Calculated properties

FrSbO3 (R-3), Cl substituting for O, 1 in 18 / hybrid DFT (HSE06) / calculated widest gap near the Fermi level: 3.555 eV / calculated gap between filled and empty levels: 0.000 eV
triclinic ZrBr$_{2}$I$_{2}$ (#2), neutral Zr vacancy, 30-atom supercell / rVV10 (remark: doubtful: it relaxed to a cell whose proportions differ from the given one's by over 8%) / calculated widest gap near the Fermi level: 0.637 eV / calculated gap between filled and empty levels: 0.612 eV
SiSn (P3m1), Pb substituting for Sn (site 1 of 4), 1 in 16 / evGW@r2SCAN / calculated widest gap near the Fermi level: 0.555 eV / calculated gap between filled and empty levels: 0.555 eV
La3MoO6 (R-3), neutral Mo vacancy (site 1 of 2), 40-atom cell / CAM-B3LYP (remark: not the ground state) / calculated widest gap near the Fermi level: 4.976 eV / calculated gap between filled and empty levels: 4.976 eV / net spin moment of the cell: 6 μB / largest spin moment on one atom: 1.834 μB
monoclinic ordered Sc$_{0.375}$In$_{0.125}$Al$_{0.5}$N (#6) / hybrid DFT (HSE06) / calculated widest gap near the Fermi level: 3.931 eV / calculated gap between filled and empty levels: 3.931 eV
TiSn3S6Se2 (P-3m1), neutral S vacancy (site 1 of 3), 36-atom cell / r2SCAN+D3(BJ) (remark: doubtful: the cells may differ in a second way, such as a distortion that only some of them made, so their differences needn't come from the stated change) / calculated widest gap near the Fermi level: 0.699 eV / calculated gap between filled and empty levels: 0.699 eV
MgCdZn4Te6 (P3m1), neutral Te vacancy (site 1 of 6), 48-atom cell / DFT (LDA) / calculated widest gap near the Fermi level: 0.757 eV / calculated gap between filled and empty levels: 0.757 eV
RbCaBrI2 (P21/m), S substituting for Br, 1 in 6 / HISS (remark: doubtful) / calculated widest gap near the Fermi level: 2.660 eV
orthorhombic Ca$_{3}$MgO$_{4}$ (calcium magnesium oxide) (#65), substitutional Se on the O site (next to 5 Ca and 1 Mg), sublattice concentration 1/16 / hybrid DFT (HSE06) / calculated widest gap near the Fermi level: 4.621 eV / calculated gap between filled and empty levels: 4.621 eV
orthorhombic ordered In$_{0.25}$Ga$_{0.75}$As$_{0.5}$Sb$_{0.5}$ (#35) / hybrid DFT (HSE06) / calculated widest gap near the Fermi level: 0.381 eV / calculated gap between filled and empty levels: 0.381 eV
tetragonal CsAlTe$_{2}$ (cesium aluminum telluride) (#140) / r2SCANh / calculated widest gap near the Fermi level: 2.871 eV / calculated gap between filled and empty levels: 2.871 eV
tetragonal ordered Ga$_{0.5}$Al$_{0.5}$Sb (#122), substitutional As on the Sb site, sublattice concentration 1/16 / GW (G0W0 from HSE06) / calculated widest gap near the Fermi level: 1.313 eV / calculated gap between filled and empty levels: 1.313 eV
rhombohedral cadmium carbodiimide (#166) / HISS / calculated widest gap near the Fermi level: 4.256 eV / calculated gap between filled and empty levels: 4.256 eV
zincblende indium mononitride, substitutional Ni on the In site, dopant: Ni, 6.25% / hybrid DFT (HSE06) / calculated widest gap near the Fermi level: 0.644 eV / calculated gap between filled and empty levels: 0.644 eV / net spin moment of the cell: 3 μB / largest spin moment on one atom: 1.914 μB; vs expt.: undoped InN (zincblende, F-43m): band gap = 0.61 eV (direct)
tetragonal magnesium germanium diphosphide (#115), substitutional Se on the P site, sublattice concentration 1/16 / hybrid DFT (HSE06) / calculated widest gap near the Fermi level: 0.561 eV / calculated gap between filled and empty levels: 0.000 eV; vs expt.: undoped MgGeP2 (sphalerite, F-43m): band gap = 2.0 eV
trigonal Mg$_{2}$ZnAs$_{2}$ (magnesium zinc arsenide) (#156), substitutional Be on the Mg site (6-fold site), sublattice concentration 1/12 / hybrid DFT (HSE06) / calculated widest gap near the Fermi level: 1.197 eV / calculated gap between filled and empty levels: 1.197 eV